Computed values

formula	symmetry	system	functional	remark	result
BaCu$_{2}$SiSe$_{3}$S	No. 1	-	r²SCAN+rVV10	-	band centre from the valence band top (filled shells, Se 4p) -3.54 eV; electrons per atom (filled shells, S 3p) 4.9; band centre from the valence band top (filled shells, S 3p) -3.71 eV
Rb3CeSc2Te6	C2/m	-	r²SCAN+rVV10	-	band centre from the valence band top (filled shells, Sc 3d) -2.41 eV; electrons per atom (filled shells, Te 5s) 1.8; band centre from the valence band top (filled shells, Te 5s) -10.71 eV; electrons per atom (filled shells, Te 5p) 4.8; band centre from the valence band top (filled shells, Te 5p) -2.33 eV
Ca2IrPdZn	Imm2	-	PET-OMat-S (machine-learned potential)	-	bulk modulus 74 GPa
LaZnSi	P-6m2	+3% biaxial strain in the (0001) plane, other dimensions held	HSE06	without LO-TO splitting	top optical phonon 278 cm-1
HfZr$_{4}$Ag	No. 123	-	WC	-	density of states within about 0.2 eV of the Fermi level 1.142 states/eV per atom
amorphous aluminum-oxygen (40 at.% Al and 60 at.% O)	-	P substituting for Al, averaged across sites, E$_{F}$ - E$_{VBM}$ = 0 eV, reservoirs: black P and cubic close-packed Al	r2SCAN	the same calculation in HSE06 failed its lab check; a learned potential made the glass	formation energy (charge +2) 0.38 eV; formation energy (charge +1) 3.40 eV; formation energy (charge 0) 4.91 eV; formation energy (charge -1) 9.22 eV
Cu$_{2}$TiAl	No. 225	-	r2SCAN	-	calculated band gap 0.00 eV
Na$_{2}$ZnSnCl$_{6}$	No. 146	-	PBEsol	-	elastic Debye temperature 202.4 K
Si$_{3}$C	No. 12	+0.75% (001) biaxial strain	Tersoff (force field)	-	energy relative to the unstrained cell 1.179 meV/atom; mean in-plane stress, positive in tension 1.720 GPa
CaPt$_{2}$Al$_{4}$	No. 62	-	r2SCAN	-	mean Bader charge (Ca) 1.32 e; mean Bader charge (Pt) -3.77 e; mean Bader charge (Al) 1.56 e
ZrNb$_{3}$Ga$_{2}$C$_{2}$	No. 156	-	r2SCAN	-	states at the Fermi level per eV per atom of its element (Zr 4d) 0.58; states at the Fermi level per eV per atom of its element (Nb 4d) 0.62; states at the Fermi level per eV per atom of its element (Ga 4s) 0.008; states at the Fermi level per eV per atom of its element (Ga 4p) 0.17; states at the Fermi level per eV per atom of its element (C 2p) 0.062
In$_{2}$Al$_{5}$As$_{6}$Sb	No. 160	-2.25% (0001) biaxial strain	r2SCAN	-	lattice constant a 4.045 Å; lattice constant c 72.34 Å; density 4.548 g/cm³; mean distance to the nearest neighbour 2.491 Å; shortest distance from Sb to its first shell of neighbours 2.645 Å; longest distance from Sb to its first shell of neighbours 2.698 Å
W(110) on NbSi2(0001) (C40 structure)	-	-	r²SCAN+rVV10	-	spacing 2.16 Å
ordered In$_{0.4}$Ga$_{0.4}$Al$_{0.2}$As	No. 160	-	PET-OMat-S (machine-learned potential)	-	volume 26.1 Å³/atom
chalcopyrite ZnSnP$_{2}$	No. 122	Cr substituting for Sn, site fraction 1/8	HSE06	doubtful: it includes the strain energy of another functional's geometry	substitution energy 1.19 eV
P6/mmm YSi2(10-11) on Fm-3m NaBr(100)	-	-	r²SCAN+rVV10	this method failed a lab check: work of separation	work of separation 0.307 J/m²